First-principles data

r2SCAN meta-GGA predicts that Sr2Pd6SiB in No. 166 has an energy above the convex hull of 26 meV atom⁻¹, an energy of cohesion of 4.56 eV/atom, an electronic density of states at the Fermi level N(E_F) of 0.37 per eV per atom, an unenhanced Sommerfeld coefficient γ of 8.6 mJ/(mol K²) and a theoretical density of 7.82 g/cm3.

r2SCAN meta-GGA gives La3Pt8Bi in No. 160 an energy above the convex hull of 49 meV atom⁻¹, an energy of cohesion of 5.92 eV/atom, an electronic density of states at the Fermi level N(E_F) of 0.49 per eV per atom, an unenhanced Sommerfeld coefficient γ of 13.8 mJ/(mol K²), a theoretical density of 15.14 g/cm3 and an energy of formation including the spin-orbit interaction of -0.928 eV/atom.

r2SCAN meta-GGA gives AgGaAl in No. 12 an energy above the convex hull of 64 meV atom⁻¹, an energy of cohesion of 3.06 eV/atom, an electronic density of states at the Fermi level N(E_F) of 0.27 per eV per atom, an unenhanced Sommerfeld coefficient γ of 1.92 mJ/(mol K²) and a theoretical density of 6.54 g/cm3.

r2SCAN+U predicts that Ni3PtO6 in P21/c has an energy above the convex hull of 102 meV atom⁻¹, an electronic density of states at the Fermi level N(E_F) of 0.31 per eV per atom, an unenhanced Sommerfeld coefficient γ of 7.3 mJ/(mol K²), a theoretical density of 7.85 g/cm3 and an energy of formation including the spin-orbit interaction of -0.875 eV/atom.

r2SCAN meta-GGA predicts that Pd3Pt2Cu in No. 123 has an energy above the convex hull of 27 meV atom⁻¹, an energy of cohesion of 4.65 eV/atom, an electronic density of states at the Fermi level N(E_F) of 1.23 per eV per atom, an unenhanced Sommerfeld coefficient γ of 17.34 mJ/(mol K²), a theoretical density of 14.78 g/cm3 and an energy of formation including the spin-orbit interaction of -0.064 eV/atom.

r2SCAN meta-GGA predicts that ScMg4Ga5 in No. 123 has an energy above the convex hull of 87 meV atom⁻¹, an energy of cohesion of 2.72 eV/atom, an electronic density of states at the Fermi level N(E_F) of 0.38 per eV per atom, an unenhanced Sommerfeld coefficient γ of 9.1 mJ/(mol K²) and a theoretical density of 4.39 g/cm3.

r2SCAN meta-GGA predicts that MnFe2B4 in No. 71 has an energy above the convex hull of 31 meV atom⁻¹, an energy of cohesion of 5.61 eV/atom, an electronic density of states at the Fermi level N(E_F) of 0.26 per eV per atom, an unenhanced Sommerfeld coefficient γ of 4.20 mJ/(mol K²) and a theoretical density of 6.28 g/cm3.

r2SCAN+U+rVV10 predicts that Rb2NaNiCl6 in P-3m1 has an energy above the convex hull of 72 meV atom⁻¹, an electronic density of states at the Fermi level N(E_F) of 0.22 per eV per atom, an unenhanced Sommerfeld coefficient γ of 5.3 mJ/(mol K²) and a theoretical density of 2.98 g/cm3.

r2SCAN meta-GGA gives CaLa2MgNi in P4/mmm an energy above the convex hull of 99 meV atom⁻¹, an energy of cohesion of 3.34 eV/atom, an electronic density of states at the Fermi level N(E_F) of 1.06 per eV per atom, an unenhanced Sommerfeld coefficient γ of 12.55 mJ/(mol K²) and a theoretical density of 4.24 g/cm3.

r2SCAN meta-GGA gives Zr2Zn in No. 140 an energy above the convex hull of 5 meV atom⁻¹, an energy of cohesion of 4.49 eV/atom, an electronic density of states at the Fermi level N(E_F) of 0.77 per eV per atom, an unenhanced Sommerfeld coefficient γ of 5.43 mJ/(mol K²) and a theoretical density of 6.87 g/cm3.

r2SCAN meta-GGA gives Cu2NpIrO8 in Cmmm an energy above the convex hull of 42 meV atom⁻¹, an energy of cohesion of 4.96 eV/atom, an electronic density of states at the Fermi level N(E_F) of 0.16 per eV per atom, an unenhanced Sommerfeld coefficient γ of 4.6 mJ/(mol K²), a theoretical density of 8.59 g/cm3 and an energy of formation including the spin-orbit interaction of -1.464 eV/atom.

r2SCAN+U predicts that Li5Mn3(PO4)4 in Pm has an energy above the convex hull of 16 meV atom⁻¹, an electronic density of states at the Fermi level N(E_F) of 0.13 per eV per atom, an unenhanced Sommerfeld coefficient γ of 8.4 mJ/(mol K²) and a theoretical density of 3.32 g/cm3.

r2SCAN meta-GGA predicts that ScMn10Si2 in No. 63 has an energy above the convex hull of 49 meV atom⁻¹, an energy of cohesion of 3.71 eV/atom, an electronic density of states at the Fermi level N(E_F) of 0.74 per eV per atom, an unenhanced Sommerfeld coefficient γ of 22.9 mJ/(mol K²) and a theoretical density of 5.91 g/cm3.

r2SCAN meta-GGA predicts that Pu2TcH6 in No. 225 has an energy above the convex hull of 20 meV atom⁻¹, an energy of cohesion of 3.48 eV/atom, an electronic density of states at the Fermi level N(E_F) of 1.06 per eV per atom, an unenhanced Sommerfeld coefficient γ of 22.50 mJ/(mol K²), a theoretical density of 10.07 g/cm3 and an energy of formation including the spin-orbit interaction of -0.490 eV/atom.

r2SCAN meta-GGA gives Zn2PbAs2 in No. 164 an energy above the convex hull of 0.0 meV atom⁻¹, an energy of cohesion of 2.50 eV/atom, an electronic density of states at the Fermi level N(E_F) of 0.05 per eV per atom, an unenhanced Sommerfeld coefficient γ of 0.60 mJ/(mol K²), a theoretical density of 7.32 g/cm3 and an energy of formation including the spin-orbit interaction of -0.166 eV/atom.

r2SCAN meta-GGA predicts that Ba2Pd5As3 in No. 72 has an energy above the convex hull of 58 meV atom⁻¹, an energy of cohesion of 4.08 eV/atom, an electronic density of states at the Fermi level N(E_F) of 0.62 per eV per atom, an unenhanced Sommerfeld coefficient γ of 14.5 mJ/(mol K²) and a theoretical density of 8.08 g/cm3.

r2SCAN meta-GGA gives Sc6InAl in No. 123 an energy above the convex hull of 27 meV atom⁻¹, an energy of cohesion of 4.08 eV/atom, an electronic density of states at the Fermi level N(E_F) of 0.67 per eV per atom, an unenhanced Sommerfeld coefficient γ of 12.64 mJ/(mol K²) and a theoretical density of 3.79 g/cm3.

r2SCAN+rVV10 predicts that YZrTe4 in No. 10 has an energy above the convex hull of 109 meV atom⁻¹, an energy of cohesion of 4.52 eV/atom, an electronic density of states at the Fermi level N(E_F) of 0.41 per eV per atom, an unenhanced Sommerfeld coefficient γ of 5.76 mJ/(mol K²), a theoretical density of 5.85 g/cm3 and an energy of formation including the spin-orbit interaction of -1.142 eV/atom.

r2SCAN+rVV10 gives Ba2Zn in No. 139 an energy above the convex hull of 0.0 meV atom⁻¹, an energy of cohesion of 2.19 eV/atom, an electronic density of states at the Fermi level N(E_F) of 1.07 per eV per atom, an unenhanced Sommerfeld coefficient γ of 7.59 mJ/(mol K²) and a theoretical density of 4.44 g/cm3.

r2SCAN+rVV10 predicts that Cs3AgSn2Cl9 in No. 164 has an energy above the convex hull of 54 meV atom⁻¹, an energy of cohesion of 3.27 eV/atom, an electronic density of states at the Fermi level N(E_F) of 0.24 per eV per atom, an unenhanced Sommerfeld coefficient γ of 8.5 mJ/(mol K²), a theoretical density of 3.86 g/cm3 and an energy of formation including the spin-orbit interaction of -1.646 eV/atom.

r2SCAN meta-GGA gives Ca5Mg4In4 in No. 87 an energy above the convex hull of 34 meV atom⁻¹, an energy of cohesion of 2.44 eV/atom, an electronic density of states at the Fermi level N(E_F) of 0.57 per eV per atom, an unenhanced Sommerfeld coefficient γ of 17.4 mJ/(mol K²) and a theoretical density of 3.37 g/cm3.

r2SCAN+rVV10 gives La4GeS3 in R-3m an energy above the convex hull of 54 meV atom⁻¹, an energy of cohesion of 5.86 eV/atom, an electronic density of states at the Fermi level N(E_F) of 0.32 per eV per atom, an unenhanced Sommerfeld coefficient γ of 6.08 mJ/(mol K²) and a theoretical density of 5.62 g/cm3.

r2SCAN+rVV10 gives Ac4B4Br5 in No. 12 an energy above the convex hull of 0.0 meV atom⁻¹, an energy of cohesion of 5.19 eV/atom, an electronic density of states at the Fermi level N(E_F) of 0.04 per eV per atom, an unenhanced Sommerfeld coefficient γ of 1.0 mJ/(mol K²), a theoretical density of 6.70 g/cm3 and an energy of formation including the spin-orbit interaction of -1.485 eV/atom.

r2SCAN+rVV10 gives TiSe in P21/m an energy above the convex hull of 73 meV atom⁻¹, an energy of cohesion of 5.06 eV/atom, an electronic density of states at the Fermi level N(E_F) of 0.49 per eV per atom, an unenhanced Sommerfeld coefficient γ of 2.30 mJ/(mol K²) and a theoretical density of 5.70 g/cm3.

r2SCAN meta-GGA predicts that TaMn2Al5 in No. 139 has an energy above the convex hull of 38 meV atom⁻¹, an energy of cohesion of 4.36 eV/atom, an electronic density of states at the Fermi level N(E_F) of 0.51 per eV per atom, an unenhanced Sommerfeld coefficient γ of 9.60 mJ/(mol K²), a theoretical density of 6.09 g/cm3 and an energy of formation including the spin-orbit interaction of -0.307 eV/atom.

r2SCAN meta-GGA gives BaIn4 in No. 2 an energy above the convex hull of 39 meV atom⁻¹, an energy of cohesion of 2.80 eV/atom, an electronic density of states at the Fermi level N(E_F) of 0.29 per eV per atom, an unenhanced Sommerfeld coefficient γ of 3.40 mJ/(mol K²) and a theoretical density of 6.62 g/cm3.

r2SCAN meta-GGA predicts that Mg6RhCu2 in No. 164 has an energy above the convex hull of 107 meV atom⁻¹, an energy of cohesion of 2.72 eV/atom, an electronic density of states at the Fermi level N(E_F) of 0.36 per eV per atom, an unenhanced Sommerfeld coefficient γ of 7.65 mJ/(mol K²) and a theoretical density of 4.06 g/cm3.

r2SCAN+rVV10 predicts that K2CdSb2 in No. 12 has an energy above the convex hull of 45 meV atom⁻¹, an energy of cohesion of 2.25 eV/atom, an electronic density of states at the Fermi level N(E_F) of 0.05 per eV per atom, an unenhanced Sommerfeld coefficient γ of 0.65 mJ/(mol K²), a theoretical density of 4.38 g/cm3 and an energy of formation including the spin-orbit interaction of -0.496 eV/atom.

r2SCAN meta-GGA predicts that Sr2Pt4AgSn3 in No. 115 has an energy above the convex hull of 41 meV atom⁻¹, an energy of cohesion of 4.64 eV/atom, an electronic density of states at the Fermi level N(E_F) of 0.44 per eV per atom, an unenhanced Sommerfeld coefficient γ of 10.5 mJ/(mol K²), a theoretical density of 10.34 g/cm3 and an energy of formation including the spin-orbit interaction of -0.714 eV/atom.

r2SCAN meta-GGA gives LaRh2P in No. 65 an energy above the convex hull of 38 meV atom⁻¹, an energy of cohesion of 5.67 eV/atom, an electronic density of states at the Fermi level N(E_F) of 0.45 per eV per atom, an unenhanced Sommerfeld coefficient γ of 4.28 mJ/(mol K²) and a theoretical density of 8.49 g/cm3.

r2SCAN meta-GGA gives PtInSb in P4/nmm an energy above the convex hull of 138 meV atom⁻¹, an energy of cohesion of 3.97 eV/atom, an electronic density of states at the Fermi level N(E_F) of 0.45 per eV per atom, an unenhanced Sommerfeld coefficient γ of 3.18 mJ/(mol K²), a theoretical density of 10.52 g/cm3 and an energy of formation including the spin-orbit interaction of -0.414 eV/atom.

r2SCAN meta-GGA predicts that Co7Ge in No. 25 has an energy above the convex hull of 54 meV atom⁻¹, an energy of cohesion of 4.59 eV/atom, an electronic density of states at the Fermi level N(E_F) of 0.66 per eV per atom, an unenhanced Sommerfeld coefficient γ of 12.56 mJ/(mol K²) and a theoretical density of 9.15 g/cm3.